* TiRe(100) (Pm-3m)/LaCuO<sub>2</sub>(01-12) (R-3m) stack: r2SCAN+rVV10 shortest distance across 1.92 Å, interface dipole 1.52 eV
* NaCoPO<sub>4</sub> (sodium cobalt phosphate) in P2<sub>1</sub>/c, no. 14: r2SCAN+U bulk over shear modulus 2.54, longitudinal sound speed 5.01 km/s, transverse sound speed 2.55 km/s, mean sound speed 2.85 km/s, Debye temperature 354 K, minimum lattice thermal conductivity 0.98 W/(m K)